First-principles data

1. Nb3Br8 [#166]: r2SCAN+rVV10 layer height h from lowest to highest nucleus 3.75 Å, strain ε of the layer when freed from the bulk 0.0 %, basal spacing of the crystal 6.52 Å, shortest interatomic distance between layers 3.66 Å
2. PtV2Te6 [C2/m]: r2SCAN+rVV10 layer height h from lowest to highest nucleus 3.67 Å, basal spacing of the crystal 6.09 Å, shortest interatomic distance between layers 3.70 Å
3. La6Co2Pt [P-31m]: r2SCAN+rVV10 layer height h from lowest to highest nucleus 2.86 Å, strain ε of the layer when freed from the bulk 1.8 %, basal spacing of the crystal 6.66 Å, shortest interatomic distance between layers 4.21 Å
4. NiV2S5 [#63]: r2SCAN+rVV10 layer height h from lowest to highest nucleus 4.04 Å, strain ε of the layer when freed from the bulk -0.2 %, basal spacing of the crystal 6.02 Å, shortest interatomic distance between layers 3.48 Å